Computed values

Ta2AlC MAX phase [P63/mmc] / DFT (PBEsol) / formation energy -0.58 eV per atom
Ba₂SrUO₆ [#139], spin polarization neglected / HSE06 hybrid DFT / formation energy -3.14 eV per atom [experiment: Ba2SrUO6 (perovskite type): formation enthalpy = -3257.3 kJ/mol (298.15 K, solution calorimetry)]
CsBe₂SbCl₈ [#148] / r²SCAN+rVV10 / formation energy -1.60 eV per atom
Y₂Cu₂Zn [#71] / r2SCAN meta-GGA / formation energy -0.28 eV per atom
CsSnCl3 [I4/mcm] / rSCAN (remark: doubtful: it includes the strain energy of another functional's geometry) / formation energy -1.60 eV per atom
Tb₄Co₂C₃ [#10] / r2SCAN meta-GGA / formation energy -0.39 eV per atom
HfP₂O₇ [#14] / r2SCAN meta-GGA / formation energy -2.89 eV per atom
PbAmI₄ [#12] / r²SCAN+rVV10 / formation energy -1.17 eV per atom
SmRh₃B [#221] / DFT (PBEsol) / formation energy -0.56 eV per atom
TbBrCl₂ [#12] / r²SCAN+rVV10 / formation energy -2.49 eV per atom
K3Ag3HgCl8 [R-3m] / r²SCAN+rVV10 / formation energy -1.33 eV per atom
CaSn₃Se₄ [#221] / r2SCAN meta-GGA / formation energy -0.89 eV per atom